Simulation summary

DFT (PBEsol) predicts that Ag₄HgZn₃Zr₈ (Immm) has a density of 8.624 g/cm^3, a mean nearest-neighbour distance of 2.941 angstrom, a length of lattice vector a of 6.006 angstrom, a lattice constant b of 8.372 angstrom, a unit-cell edge length c of 11.93 angstrom and a ⟨d_NN⟩ (Ag site, 12-fold coordination) of 2.982 angstrom.
r2SCAN+rVV10 with HSE06 band edges gives AlGaAs₂(100) [zincblende (110)] on Au₂O₃(110) a valence band offset ΔE_v (positive if lower in Au₂O₃) of 0.83 eV.
r2SCAN+rVV10 predicts that Ag₂C₂O₆Sr (P-3) has a principal EFG component V_zz at the Ag site of 16.7 ×10²¹ V/m², an Ag quadrupolar asymmetry parameter η_Q of 0.00, a principal EFG component V_zz at the Sr site of -1.16 ×10²¹ V/m², a Sr quadrupolar asymmetry parameter η_Q of 0.00, a modulus of the strontium nuclear quadrupole coupling e²Qq/h of 8.54 MHz and a maximum strontium nuclear quadrupole resonance (NQR) frequency of 1.42 MHz.
r2SCAN+rVV10 predicts that Mg2P2Se6 (R-3) has a hole eff. mass (ab plane) of 0.65 m₀.
r2SCAN+D3(BJ) predicts that Pd₃TiZn₂ (P4/mmm) has a magnetic moment per atom of 0.13 μB per atom.
r2SCAN+U shifted to the HSE06 gap gives Rb3MnO4 (C2) a long-wavelength refractive index of 1.72, an ε_inf of 2.97, a refractive index at 589 nm of 1.76, an optical birefringence (λ → ∞) of 0.014, a birefringence at 589 nm of 0.014 and a V-number of 24.
r2SCAN meta-GGA predicts that a cobalt-on-nickel substitution (site 1 of 2) in Ni₄O₈Zn (R-3m) (1/8 substitution) (remark: not the ground state) has a length of lattice vector a of 5.612 angstrom, a unit-cell edge length c of 14.67 angstrom, an average distance from the dopant site to its 6 nearest neighbors of 1.923 angstrom and a ΔV_atom/V_atom of -1.921 %.
r2SCAN with spin–orbit coupling gives KO₆RbV₂ (C2/c) a r2SCAN E_g w/ SOC of 3.41 eV.
r2SCAN with spin–orbit coupling gives conduction-band electrons in Ba₃Sn₂ (P4₃2₁2) (remark: The undoped crystal's own electrons and holes change the coefficient by 10 μV/K or more up to 10¹⁹ per cm³ at 600 K and up to 10²⁰ at 900 K, and the second set's often at heavier doping and lower temperature too. Those values hang on the gap, and on giving electrons and holes the same relaxation time. r2SCAN usually makes a gap too narrow. HSE06 gives these bands a gap of 0.71 eV) a Seebeck coefficient S at T = 900 K and doping concentration 1e+18 cm⁻³ of -114 μV/K, a Seebeck coefficient S at T = 900 K and doping concentration 1e+19 cm⁻³ of -182 μV/K, a Seebeck coefficient S at T = 900 K and doping concentration 1e+20 cm⁻³ of -314 μV/K and a Seebeck coefficient S at T = 900 K and doping concentration 1e+21 cm⁻³ of -156 μV/K.
r2SCAN meta-GGA gives BiC₂Hf₄S (P-6m2) an interband part of Im ε(ω) at a photon energy of 0.5 eV of 36, an interband part of Im ε(ω) at a photon energy of 0.75 eV of 36, an interband part of Im ε(ω) at a photon energy of 1 eV of 32, an interband part of Im ε(ω) at a photon energy of 1.25 eV of 29, an interband part of Im ε(ω) at a photon energy of 1.5 eV of 26 and an interband part of Im ε(ω) at a photon energy of 2 eV of 16.
r2SCAN meta-GGA gives EuRu₂Si₂(101) (I4/mmm) (Eu-terminated, with Ru beneath) a vacuum work function of 2.63 eV.
r2SCAN+rVV10 gives C₂H₁₃B₁₁KNO (C2/m) a density of states effective mass for electrons of 4.2 m₀, a N_c at room temperature of 2.2e+20 per cm³, a spacing of the two lowest CBs of 0.34 eV, a hole eff. mass of 23 m₀, a density-of-states mass m_d* for holes of 12 m₀ and a hole effective density of states (Nv) at room temperature of 1e+21 per cm³.
r2SCAN meta-GGA gives Ba2Pd6ZnGe (C2/m) an E_f of -0.60 eV per atom.
r2SCAN meta-GGA predicts that Ag₂GaO₄Tl (P-3m1) has a minimum optical phonon frequency ω_min at the Γ point (imaginary modes negative) of 19.70 cm⁻¹.
r2SCAN meta-GGA gives the 189Os Mössbauer spectrum of Ba₂CuO₆Os (I4/mmm) an osmium isomer shift δ_IS (rel. to Ir-189 source) of -0.85 mm/s.
r2SCAN meta-GGA gives Ca3MoN4 (Pnma) a calculated band-gap energy of 2.22 eV.
r2SCAN meta-GGA gives Si₂Zr (Cmcm) (for T = 300 K) a median phonon MFP for thermal transport of 44 nm, a median group velocity v_g of the heat carriers of 3.7 km s⁻¹ and a median relaxation time of heat-carrying phonons of 11 ps.
r2SCAN+rVV10 predicts that KTa₂Te₄ (C2/m) has an interband part of Im ε(ω) at a photon energy of 3 eV of 8.0 and an interband part of Im ε(ω) at a photon energy of 5 eV of 11.
PET-OMAD-S+D3(BJ) (machine-learned potential) gives ordered Zr₀.₅Ti₀.₅S₂ (P-3m1) a volume of 18.6 Å³ per atom.
HSE06 hybrid DFT gives an iron-on-lanthanum substitution in amorphous La₂O₃ (remark: this method missed its lab check; a learned potential made the glass) a site-to-site standard deviation of the vertical transition level (+1 → 0) relative to the valence band maximum of 0.21 eV, a site-to-site standard deviation of the vertical transition level (0 → -1) relative to the valence band maximum of 0.16 eV, a site-to-site standard deviation of the vertical transition level (-1 → 0) relative to the valence band maximum of 0.39 eV and a site-to-site standard deviation of the vertical transition level (-2 → -1) relative to the valence band maximum of 0.13 eV.
r2SCANh gives Bi2MgTiO6 (R3) (remark: without LO-TO splitting) a highest Γ-point phonon frequency of 721 cm⁻¹.
r2SCAN+rVV10 gives the (101) surface of Ga2SnBi2 (I4/mmm) (remark: perhaps lowered by a distortion) a surface energy of 0.48 J/m².
r2SCAN meta-GGA gives HfPtAl5 (P4/mmm) an E_f of -0.60 eV per atom.
r2SCAN meta-GGA gives Zn2GeO3 (P21) a density of 5.14 g/cm^3, an E_hull (compound itself excluded from the hull) of 32 meV atom⁻¹ and an E_coh of 4.09 eV per atom.